Simulation summary

revPBE gives IrZr in Pm3̄m a total magnetic moment of 0.00 μB per formula unit. r2SCAN+U predicts that Cs2FeO4 in Pnma (remark: the magnetic order is undecided) has a total magnetic moment of 2.00 μB per formula unit. HSE06 predicts that B₂BeO₇Y₂ in P4̄2₁m has a total magnetic moment of 0.00 μB per formula unit. r²SCAN predicts that C₃MoTa₂ in P3̄m1 has a total magnetic moment of 0.00 μB per formula unit. r2SCAN+U predicts that CrLiO₄Si in Imma has a total magnetic moment of 0.00 μB per formula unit. r2SCAN+rVV10 gives Br₄Nb in Cc a total magnetic moment of 0.00 μB per formula unit. r²SCAN predicts that CoGaSn in C2/m has a total magnetic moment of 0.00 μB per formula unit. r2SCAN+rVV10 gives Hg₂Se₃Zn in Cc a total magnetic moment of 0.00 μB per formula unit.